Calculated properties

Q: What does DFT-PBEsol give for MgMn₂Au₂Sn in Imm2, #44 (remark: not the ground state; doubtful: two programs disagree under PBEsol)?
A: The energy relative to the composition-weighted average of MgMn₄Sn and MgAu₄Sn in their F-43m forms is 56.44 meV/atom.